Crystal; Symmetry; System; Functional; Remark; Result; observed
Ta2CO; P3m1; -; HSE06; -; min. optical phonon freq. at Γ (imag. as negative) 109.0 cm^-1; -
InNaGe2O6; C2/c; (11-1) surface plane, NaO-terminated, with Ge beneath, from the bulk band edges; r2SCAN; -; surface ionization potential 7.3 eV; -
Fe3Si4B; I4/mcm; double counting: fixed, bands: pbesol, kelvin: 600; PBEsol+DMFT at 600 K with a fixed double counting, paramagnetic; -; "paramagnetic DMFT band gap 0.0 eV; DMFT mass renormalization 1.38; DMFT Sommerfeld coefficient C_el/T per formula unit 20.5 mJ/(mol K²); largest long-lived local moment along one axis in paramagnetic DMFT 0.28 μB; maximum DMFT instantaneous local moment √⟨m_z²⟩ 1.67 μB"; -
Ca2Nb2O7; C2/m; -; G0W0+BSE; -; "E_b^exc of the direct-exciton ground state 1.584 eV; lowest bright exciton energy 5.484 eV; refractive index at 589 nm including excitonic effects 1.875"; Ca2Nb2O7 (phase not stated): refractive index 2.16 (single crystal, middle principal value)
Zn2Ag4MgLa; R-3m; -; r2SCAN; -; "number of 5d electrons per lanthanum atom in filled states 2.4; centroid of the occupied La 5d PDOS (E_F = 0) -1.78 eV; number of 4f electrons per lanthanum atom in filled states 0.1; centroid of the occupied La 4f PDOS (E_F = 0) -1.82 eV; number of 4d electrons per silver atom in filled states 9.8; centroid of the occupied Ag 4d PDOS (E_F = 0) -5.25 eV"; -
PdFeSb; P4/nmm; -; rVV10; -; "polycrystalline transverse sound velocity 1.666 km/s; Θ_D (elastic) 215.6 K"; -
NiO2; R-3m; -; r2SCAN+U + spin-orbit coupling; The undoped crystal's own electrons and holes change the coefficient by 10 μV/K or more up to 10¹⁸ per cm³ at 900 K, and the second set's often at heavier doping and lower temperature too. Those values hang on the gap, and on giving electrons and holes the same relaxation time. HSE06 gives these bands a gap of 2.56 eV; "Seebeck tensor component S_aa at 900 K without doping -437 uV/K; intrinsic c-axis thermopower at 900 K -618 uV/K"; -
PdFr2Br6; Fm-3m; -; BEEF-vdW; -; calculated smallest valence-to-conduction band gap at the same k-point 0.943 eV; -